First-principles data

[r2SCAN+D3(BJ)] Ti3ZnN2 (P63/mmc): volume of the conventional unit cell = 139.9 Å³, number of atoms in the cell = 12
[MACE-MPA-0 (machine-learned potential)] LaNiGa2 (#65): volume of the conventional unit cell (16 atoms) = 321.5 Å³
[DFT-PBE] Zn6B2C3O3 (#25): volume of the conventional unit cell (Z = 1) = 165.9 Å³
[DFT-r2SCAN] TiTaNb2N4 (P4mm): volume of the conventional unit cell = 83.50 Å³, number of atoms in the cell = 8, volume per atom = 10.44 Å³
[DFT-r2SCAN] LaY2PdAl3Si2 (Amm2): volume of the conventional unit cell = 366.7 Å³, number of formula units Z = 2
[DFT-r2SCAN] LaAuSn (#216): volume of the conventional unit cell = 337.8 Å³, number of atoms in the cell = 12
[r2SCAN+rVV10] Sn4Sb3 (#166): volume of the conventional unit cell (hexagonal axes, Z = 3) = 609.4 Å³
[DFT-r2SCAN] ScHf3ZrC2N3 (#65): volume of the conventional unit cell = 480.0 Å³, number of atoms in the cell = 40
[PET-MAD-S 1.6 (machine-learned potential)] Fr2AsOF5 (#107): volume of the conventional unit cell (Z = 2) = 380.5 Å³, volume per atom = 21.14 Å³
[DFT (LDA)] CuSbPCl (#156): volume of the conventional unit cell (4 atoms) = 79.51 Å³, volume per atom = 19.88 Å³
[rVV10] HfTiSe2Te2 (P3m1): volume of the conventional unit cell = 162.5 Å³, number of formula units Z = 1
[DFT-PBEsol] Mn2Au4Ni3 (#12): volume of the conventional unit cell (18 atoms) = 251.6 Å³